1. ZnF2 (100) grown on Si (100), coincidence cell 2: r2SCAN+rVV10 with HSE06 band edges valence offset (film less substrate) -4.88 eV, conduction offset (film less substrate) 0.157 eV